DFT results

Crystal & Symmetry & System & Theory & Result \\
\hline
P-Ti3AlC & - & substitutional Nb impurity at the Al site, x_Nb = 25% & GGA-PBEsol & N(E) within ~0.4 eV of EF 0.781 states/eV per atom \\
LaNi3Cu2 & P6/mmm & neutral Cu vacancy, 36-atom cell & r2SCAN+SOC & N(E) within ~0.4 eV of EF 0.664 states/eV per atom \\
trigonal K3TiTa2O9 & P-3m1 & neutral native O interstitial, 30-atom supercell & r2SCAN+rVV10 & N(E) within ~0.4 eV of EF 0.233 states/eV per atom \\
orthorhombic Ca2CuO3 & Immm & - & HSE12s & N(E) within ~0.4 eV of EF 0.097 states/eV per atom \\
Ba2MgZn3Si4 & P-4m2 & - & WC & N(E) within ~0.4 eV of EF 0.269 states/eV per atom \\
orthorhombic MoRuSi & Pnma & - & mBEEF & N(E) within ~0.4 eV of EF 0.719 states/eV per atom \\
trigonal VMo2TaSe8 & P3m1 & constrained to the VMo2TaS8 lattice & HSE & N(E) within ~0.4 eV of EF 0.151 states/eV per atom; spin polarization around the Fermi energy 0.52 %; maximum local spin moment 1.191 Bohr magnetons \\
trigonal W3Cr3C2N4 & P3m1 & - & TPSS & N(E) within ~0.4 eV of EF 0.625 states/eV per atom; spin polarization around the Fermi energy 36.29 %; maximum local spin moment 2.681 Bohr magnetons \\
rhombohedral Hf2Te3 & R-3 & neutral Hf vacancy (8-fold site), 30-atom supercell & GGA-PBEsol & N(E) within ~0.4 eV of EF 0.426 states/eV per atom \\
hexagonal Sc4C2SSe & P-6m2 & - & r2SCAN+SOC & N(E) within ~0.4 eV of EF 0.067 states/eV per atom \\
orthorhombic Al3GaN2As2 & Amm2 & - & PBEsol+D3(BJ) & N(E) within ~0.4 eV of EF 0.173 states/eV per atom \\
luzonite Cu3AsS4 & - & - & rev-vdW-DF2 & N(E) within ~0.4 eV of EF 0.258 states/eV per atom \\